First-principles data

DFT-r2SCAN predicts that triclinic CH$_3$O$_2$N (P$\bar{1}$) (element: O) has an average screening contribution to the O 1s shift of 3.29 eV. DFT-r2SCAN gives monoclinic SO$_3$ (P2$_1$/c) an average screening contribution to the O 1s shift of 2.99 eV. DFT-r2SCAN predicts that orthorhombic K$_2$UO$_5$ (Immm) (element: O) has an average screening contribution to the O 1s shift of 1.44 eV.